Calculated properties

Formula  Space group  System  Functional  Surface ionization energy [eV]
Al1 B2 Ga1 O6(10-14)  R-3  -  r²SCAN  7.83
Mg4 N4 Ti1(10-1)  P-1  Mg-terminated, with N, Mg, N, Mg and MgN beneath, from the bulk band edges  r²SCAN  4.33
Ba2 Ge1 P2(001)  P21/c  Ge-terminated, with Ba beneath, from the bulk band edges  HSE06  3.25
bowieite (Rh2S3)  -  (100) surface plane, S-terminated, with Rh beneath, from the bulk band edges  HSE06  5.62
Ag1 Al1 Se1 Te1(11-1)  Cc  Ag-terminated, with Se beneath, from the bulk band edges  HSE06  5.75
La2WN4  Fddd  (001) surface, 9.8 Å film  HSE06  5.49
Cs1 F4 V1(10-1)  P2/c  terminated by 3 F, with 2 V beneath, from the bulk band edges  HSE06  7.36
Mg6 Ni1 O8(100)  Fm-3m  Mg2NiO4-terminated, with O beneath, from the bulk band edges  r2SCAN+U  6.32